First-principles data

[r2SCAN meta-GGA] B2 TiCu in Pm-3m: ΔE_hull = 54 meV atom⁻¹, cohesive energy of the solid = 4.38 eV/atom, DOS(E_F) = 0.42 per eV per atom, bare electronic specific heat coefficient γ = 1.98 mJ/(mol K²), mass per unit volume = 6.44 g/cm³ [lab value: Cu0.5Ti0.5 (alloy, amorphous): Sommerfeld coefficient = 4.24 mJ/(mol K²) (melt-spun ribbon, pulse calorimetry); Ti50Cu50 (amorphous): density = 6.25 g/cm³]
[r2SCAN meta-GGA] Sc3Ir2PdAl3 intermetallic in P-62m, No. 189: ΔE_hull = 81 meV atom⁻¹, cohesive energy of the solid = 5.52 eV/atom, DOS(E_F) = 0.60 per eV per atom, bare electronic specific heat coefficient γ = 12.78 mJ/(mol K²), mass per unit volume = 7.59 g/cm³, E_form (SOC) = -0.939 eV/atom